Calculated properties

Within DFT (r2SCAN), GeMg6Sn2 (P-3m1) is found to have a total spin moment of 0.00 μB/formula unit.

O8P2PaV (P-3m1) was studied in r²SCAN+U, where its net magnetic moment equals 0.00 μB/formula unit.

Within DFT (r2SCAN), potarite (PdHg) (P4/mmm) is found to have a total spin moment of 0.00 μB/formula unit.

Within DFT (PBEsol), B4Fe3Mo (Cm) (remark: another spin order may be lower) is found to have a magnetic moment of 4.13 μB per formula unit.

Within hybrid DFT (HSE06), Sr2ScRuO6 (Fm-3m) (remark: not the ground state) is found to have a total magnetic moment per formula unit of 3.00 Bohr magnetons.

Co3V (I4/mmm) was studied in DFT (PBEsol) (remark: another spin order may be lower), where its total magnetic moment equals 2.00 μB per formula unit.

AlCoCuTa (F-43m) was studied in DFT (r2SCAN), where its magnetic moment equals 0.00 μB/formula unit.

Within DFT (r2SCAN), BiMn2O6Sr (I4mm) is found to have a net magnetic moment of 7.0 μB/formula unit.

Within r²SCAN+rVV10, Cr6Cs4S7 (P-6m2) is found to have a net magnetic moment of 0.00 μB/formula unit.

AgLiO4V (Imma) was studied in DFT (r2SCAN), where its total spin moment per formula unit equals 0.00 μB.

Within SOGGA, IrLaO6Rh (P312) (remark: not the ground state) is found to have a total spin moment of 2.73 μB per formula unit.

Be35NbO36 (P1) was studied in DFT (r2SCAN), where its magnetic moment per formula unit equals 0.00 μB.

Within DFT (r2SCAN), VIrAl2 (Fm-3m) is found to have a magnetic moment per formula unit of 2.82 μB.

CdLiNbO6Ti (Pc) was studied in hybrid DFT (HSE06), where its total magnetic moment equals 0.00 μB per formula unit.

La2N3Sc (Pnma) was studied in DFT (r2SCAN), where its magnetic moment per formula unit equals 0.00 μB.

yttrium oxyorthogermanate (Y2GeO5) (C2/c) was studied in hybrid DFT (HSE06), where its net magnetic moment equals 0.00 μB per formula unit.

Within DFT (PBEsol), GeTi2 (P-62m) is found to have a total magnetic moment per formula unit of 0.00 Bohr magnetons.

Within DFT (PBEsol), AlFe10Ga5 (Immm) (remark: another spin order may be lower) is found to have a total magnetic moment per formula unit of 19.70 μB.

Within AM05+U, antiperovskite Co3InN is found to have a net moment of 2.37 μB/formula unit.

Rb5US6 (C2/m) was studied in r²SCAN+rVV10, where its total magnetic moment equals 1.00 μB per formula unit.

Within vdW-DF3-opt2, Mo2S3Se (P3m1) is found to have a total spin moment of 0.00 μB/formula unit.

Within DFT (PBEsol), Nb2Si (P6222) is found to have a magnetic moment per formula unit of 0.00 μB.

Within hybrid DFT (HSE06), CoMgMnPt (P42/mmc) (remark: another spin order may be lower) is found to have a magnetic moment of 5.60 μB per formula unit.

Within r²SCAN+U+rVV10, alpha-strontium manganese trioxide (P63/mmc) is found to have a total magnetic moment per formula unit of 0.00 Bohr magnetons.

Ca2Pt2Cd (Immm) was studied in DFT (r2SCAN), where its magnetic moment equals 0.00 μB per formula unit.

Within DFT (PBEsol), Ba2O6ScTi (Fm-3m) (remark: doubtful: two programs disagree under PBEsol; another spin order may be lower) is found to have a magnetic moment of 0.74 μB/formula unit.

F6Li2Th (P321) was studied in PBE0, where its net moment per formula unit equals 0.00 μB.

Within DFT (PBE), CoH7K2 (Imm2) is found to have a magnetic moment of 0.00 μB/formula unit.

As2NiO4 (P42/mbc) was studied in PBE+U, where its net moment per formula unit equals 0.00 μB.

Within DFT (r2SCAN), CuAl2-type dimolybdenum boride is found to have a net moment per formula unit of 0.00 μB.

BKN2Na2 (I4/mmm) was studied in DFT (r2SCAN), where its total magnetic moment equals 0.00 μB per formula unit.

B6Ca2MnO12 (R-3) was studied in PBE+U (remark: another spin order may be lower), where its magnetic moment per formula unit equals 5.00 μB.